Calculated properties

Compound & Space group & Method & Result \\
\hline
ZrV4B2 & Cmmm & r²SCAN & electrons per atom (filled shells, Zr 4d) 3.0; band centre from the Fermi level (filled shells, Zr 4d) -2.52 eV; electrons per atom (filled shells, V 3d) 4.0; band centre from the Fermi level (filled shells, V 3d) -1.62 eV; electrons per atom (filled shells, B 2p) 2.6; band centre from the Fermi level (filled shells, B 2p) -3.09 eV \\
Mn3Pt12Ag & P4/mmm & r²SCAN & electrons per atom (filled shells, Mn 3d) 5.5; band centre from the Fermi level (filled shells, Mn 3d) -2.89 eV; electrons per atom (filled shells, Pt 5d) 9.0; band centre from the Fermi level (filled shells, Pt 5d) -3.36 eV; electrons per atom (filled shells, Ag 4d) 9.8; band centre from the Fermi level (filled shells, Ag 4d) -4.55 eV \\
Nd2O2Te & I4/mmm & r²SCAN & electrons per atom (filled shells, Nd 5d) 1.4; band centre from the valence band top (filled shells, Nd 5d) -3.57 eV; electrons per atom (filled shells, O 2p) 4.8; band centre from the valence band top (filled shells, O 2p) -3.51 eV; electrons per atom (filled shells, Te 5s) 1.7; band centre from the valence band top (filled shells, Te 5s) -10.17 eV \\
La2Au4Ga3Si & P-4m2 & r²SCAN & electrons per atom (filled shells, Ga 4s) 1.3; band centre from the Fermi level (filled shells, Ga 4s) -6.59 eV; electrons per atom (filled shells, Ga 4p) 2.3; band centre from the Fermi level (filled shells, Ga 4p) -3.07 eV; electrons per atom (filled shells, Si 3p) 2.9; band centre from the Fermi level (filled shells, Si 3p) -3.66 eV \\
Y12Co5Bi & Immm & r²SCAN & electrons per atom (filled shells, Y 4d) 2.1; band centre from the Fermi level (filled shells, Y 4d) -1.53 eV; electrons per atom (filled shells, Co 3d) 7.9; band centre from the Fermi level (filled shells, Co 3d) -1.89 eV; electrons per atom (filled shells, Bi 6s) 1.6; band centre from the Fermi level (filled shells, Bi 6s) -11.35 eV \\
BaPb2Sn3Te6 & C2/m & r2SCAN+rVV10 & electrons per atom (filled shells, Ba 5p) 6.0; band centre from the valence band top (filled shells, Ba 5p) -13.41 eV; electrons per atom (filled shells, Pb 6s) 1.9; band centre from the valence band top (filled shells, Pb 6s) -7.84 eV; electrons per atom (filled shells, Pb 6p) 1.8; electrons per atom (filled shells, Sn 5s) 1.9 \\
RbKAl2Br8 & R-3 & r2SCAN+rVV10 & electrons per atom (filled shells, Rb 4p) 6.0; band centre from the valence band top (filled shells, Rb 4p) -9.04 eV; electrons per atom (filled shells, K 3p) 6.0; band centre from the valence band top (filled shells, K 3p) -11.79 eV; electrons per atom (filled shells, Al 3p) 1.6; electrons per atom (filled shells, Br 4p) 5.5 \\
Tl2CuMnBr5 & Cmc21 & r2SCAN+U+rVV10 & electrons per atom (filled shells, Tl 6s) 1.9; band centre from the valence band top (filled shells, Tl 6s) -4.74 eV; electrons per atom (filled shells, Tl 6p) 0.9; electrons per atom (filled shells, Cu 3d) 9.9; band centre from the valence band top (filled shells, Cu 3d) -0.85 eV; electrons per atom (filled shells, Mn 3d) 5.2 \\
double perovskite Ba2CdReO6 & - & r²SCAN & electrons per atom (filled shells, O 2p) 5.1; band centre from the valence band top (filled shells, O 2p) -4.38 eV \\
Cu2Au6In & C2/m & r²SCAN & electrons per atom (filled shells, Cu 3d) 9.8; band centre from the Fermi level (filled shells, Cu 3d) -2.49 eV; electrons per atom (filled shells, Au 5d) 9.7; band centre from the Fermi level (filled shells, Au 5d) -4.71 eV; electrons per atom (filled shells, In 5s) 1.3; band centre from the Fermi level (filled shells, In 5s) -6.39 eV \\
Au2S & Pn-3m & r²SCAN & electrons per atom (filled shells, Au 5d) 9.6; band centre from the valence band top (filled shells, Au 5d) -2.55 eV; electrons per atom (filled shells, S 3p) 4.6; band centre from the valence band top (filled shells, S 3p) -4.05 eV \\
Ag3Mn3TiS8 & R-3m & r²SCAN & electrons per atom (filled shells, Ag 4d) 9.8; band centre from the Fermi level (filled shells, Ag 4d) -3.77 eV; electrons per atom (filled shells, Mn 3d) 5.2; band centre from the Fermi level (filled shells, Mn 3d) -3.45 eV; electrons per atom (filled shells, Ti 3d) 2.5; band centre from the Fermi level (filled shells, Ti 3d) -3.44 eV \\
ordered Ga0.5Al0.5Bi & R3m & r2SCAN+rVV10 & electrons per atom (filled shells, Ga 4s) 1.2; band centre from the Fermi level (filled shells, Ga 4s) -6.49 eV; electrons per atom (filled shells, Ga 4p) 1.9; electrons per atom (filled shells, Al 3p) 1.9; electrons per atom (filled shells, Bi 6s) 1.6; band centre from the Fermi level (filled shells, Bi 6s) -11.28 eV \\
EuIr2Ga8 & Pbam & r²SCAN & electrons per atom (filled shells, Eu 5d) 1.9; band centre from the Fermi level (filled shells, Eu 5d) -3.79 eV; electrons per atom (filled shells, Eu 4f) 6.9; band centre from the Fermi level (filled shells, Eu 4f) -0.53 eV; electrons per atom (filled shells, Ir 5d) 8.0; band centre from the Fermi level (filled shells, Ir 5d) -3.72 eV \\
ordered Sn0.5Ge0.5Se2 & P-42c & r2SCAN+rVV10 & electrons per atom (filled shells, Sn 5s) 1.3; band centre from the valence band top (filled shells, Sn 5s) -7.94 eV; electrons per atom (filled shells, Sn 5p) 2.0; electrons per atom (filled shells, Ge 4s) 1.3; band centre from the valence band top (filled shells, Ge 4s) -9.57 eV; electrons per atom (filled shells, Ge 4p) 2.3 \\
AgGeF5 & C2/c & r²SCAN & electrons per atom (filled shells, Ag 4d) 10; band centre from the valence band top (filled shells, Ag 4d) -0.35 eV; electrons per atom (filled shells, Ge 4s) 0.5; band centre from the valence band top (filled shells, Ge 4s) -9.34 eV; electrons per atom (filled shells, Ge 4p) 0.7; band centre from the valence band top (filled shells, Ge 4p) -6.39 eV \\
ordered FrI0.8Cl0.2 & Immm & r2SCAN+rVV10 & electrons per atom (filled shells, I 5p) 5.7; band centre from the valence band top (filled shells, I 5p) -0.35 eV; electrons per atom (filled shells, Cl 3p) 5.8; band centre from the valence band top (filled shells, Cl 3p) -1.03 eV \\
CaSnO2S & P4mm & r²SCAN & electrons per atom (filled shells, S 3p) 5.0; band centre from the valence band top (filled shells, S 3p) -1.35 eV \\
La2Pd2Ag3 & C2/m & r²SCAN & electrons per atom (filled shells, La 5d) 2.1; band centre from the Fermi level (filled shells, La 5d) -2.39 eV; electrons per atom (filled shells, La 4f) 0.2; band centre from the Fermi level (filled shells, La 4f) -2.46 eV; electrons per atom (filled shells, Pd 4d) 9.3; band centre from the Fermi level (filled shells, Pd 4d) -3.23 eV \\
Ba2LaPd9 & R-3m & r²SCAN & electrons per atom (filled shells, Ba 5p) 5.9; band centre from the Fermi level (filled shells, Ba 5p) -13.32 eV; electrons per atom (filled shells, La 5d) 1.8; band centre from the Fermi level (filled shells, La 5d) -2.61 eV; electrons per atom (filled shells, La 4f) 0.2; band centre from the Fermi level (filled shells, La 4f) -1.91 eV \\
Y8Ge3Se3S & R-3m & r2SCAN+rVV10 & electrons per atom (filled shells, Se 4p) 4.6; band centre from the Fermi level (filled shells, Se 4p) -4.57 eV; electrons per atom (filled shells, S 3p) 4.7; band centre from the Fermi level (filled shells, S 3p) -4.94 eV \\
Na3BiMg2O6 & C2/m & r²SCAN & electrons per atom (filled shells, Bi 6s) 1.0; band centre from the valence band top (filled shells, Bi 6s) -7.97 eV; electrons per atom (filled shells, Bi 6p) 1.2; band centre from the valence band top (filled shells, Bi 6p) -3.35 eV; electrons per atom (filled shells, O 2p) 5.2; band centre from the valence band top (filled shells, O 2p) -1.29 eV \\
Sr2NiZn3 & Pmm2 & r²SCAN & electrons per atom (filled shells, Ni 3d) 9.2; band centre from the Fermi level (filled shells, Ni 3d) -1.40 eV; electrons per atom (filled shells, Zn 3d) 10; band centre from the Fermi level (filled shells, Zn 3d) -7.43 eV \\
Cu6Zn5Ge & P2/m & r²SCAN & electrons per atom (filled shells, Cu 3d) 9.8; band centre from the Fermi level (filled shells, Cu 3d) -3.57 eV; electrons per atom (filled shells, Zn 3d) 10; band centre from the Fermi level (filled shells, Zn 3d) -7.90 eV; electrons per atom (filled shells, Ge 4s) 1.7; band centre from the Fermi level (filled shells, Ge 4s) -9.29 eV \\
Cu3Ag & P21/m & r²SCAN & electrons per atom (filled shells, Cu 3d) 9.8; band centre from the Fermi level (filled shells, Cu 3d) -2.85 eV; electrons per atom (filled shells, Ag 4d) 9.8; band centre from the Fermi level (filled shells, Ag 4d) -5.13 eV \\
Ir3AuBi8 & R-3 & r2SCAN+rVV10 & electrons per atom (filled shells, Bi 6p) 3.1; band centre from the Fermi level (filled shells, Bi 6p) -2.95 eV \\
UNp2HfN4 & P2/m & r²SCAN & electrons per atom (filled shells, Np 5f) 4.0; band centre from the Fermi level (filled shells, Np 5f) -1.11 eV; electrons per atom (filled shells, Hf 5d) 2.1; band centre from the Fermi level (filled shells, Hf 5d) -3.71 eV; electrons per atom (filled shells, N 2p) 3.8; band centre from the Fermi level (filled shells, N 2p) -4.23 eV \\
La3Rh2Al4 & C2/m & r²SCAN & electrons per atom (filled shells, La 5d) 2.2; band centre from the Fermi level (filled shells, La 5d) -2.08 eV; electrons per atom (filled shells, La 4f) 0.2; band centre from the Fermi level (filled shells, La 4f) -1.55 eV; electrons per atom (filled shells, Rh 4d) 8.4; band centre from the Fermi level (filled shells, Rh 4d) -2.75 eV \\
Eu2Pt3Si5 & Ibam & r²SCAN & electrons per atom (filled shells, Si 3p) 2.7; band centre from the Fermi level (filled shells, Si 3p) -4.09 eV \\
La6PdTe5 & C2/m & r2SCAN+rVV10 & electrons per atom (filled shells, La 5d) 2.2; band centre from the Fermi level (filled shells, La 5d) -2.62 eV; electrons per atom (filled shells, La 4f) 0.2; band centre from the Fermi level (filled shells, La 4f) -2.33 eV; electrons per atom (filled shells, Pd 4d) 9.2; band centre from the Fermi level (filled shells, Pd 4d) -3.34 eV \\
ScMn2GeC & Cmcm & r²SCAN & electrons per atom (filled shells, Ge 4p) 3.2; band centre from the Fermi level (filled shells, Ge 4p) -3.47 eV; electrons per atom (filled shells, C 2p) 3.4; band centre from the Fermi level (filled shells, C 2p) -3.26 eV \\
C17H16HgO2S2 & P21 & r2SCAN+rVV10 & electrons per atom (filled shells, Hg 5d) 9.8; band centre from the valence band top (filled shells, Hg 5d) -5.76 eV; electrons per atom (filled shells, H 1s) 0.7; band centre from the valence band top (filled shells, H 1s) -5.78 eV; electrons per atom (filled shells, C 2p) 2.8; band centre from the valence band top (filled shells, C 2p) -4.90 eV \\